ScCo2ZnGe2 in P-3m1, (11-20) surface, 4.0 Å film by PBEsol+DMFT → γ 18.084 mJ/(mol K²)